intermetallic ThAu₂ (P6/mmm) by PBEsol + spin-orbit coupling -> plasma energy 4.5 eV, root mean square Fermi speed 0.57 ×10⁶ m/s, coupling weighted logarithmic mean phonon energy 7.8 meV, coupling weighted root mean square phonon energy 9.4 meV, lambda times mean square phonon energy 33 meV², phonon energy below which half of lambda lies 9.2 meV
intermetallic YScPt₂Ga₂ (P3̄m1) by PBEsol + spin-orbit coupling -> plasma energy 4.7 eV, root mean square Fermi speed 0.58 ×10⁶ m/s, states of both spins at Fermi level 0.46 per eV per atom, electron phonon coupling lambda 0.62, transport electron phonon coupling 0.70, phonon energy below which half of the transport coupling lies 7.6 meV
intermetallic Ba₅Al₅Sn (P6̄m2) by PBEsol + spin-orbit coupling -> plasma energy (a) 2.3 eV, plasma energy (c) 2.3 eV
intermetallic Y₂Au (Pnma) by r2SCAN -> plasma energy (a) 2.5 eV, plasma energy (b) 2.5 eV, plasma energy (c) 2.1 eV